With DFT (r2SCAN), we obtain for Ti2TaMoSi4 in No. 25 a unit cell volume (Z = 1) of 119.6 Å³ and a volume per atom of 14.95 Å³.
Calculations on NaMgF3 in No. 62 with r2SCAN+D4 yield a unit-cell volume (20 atoms) of 221.0 Å³.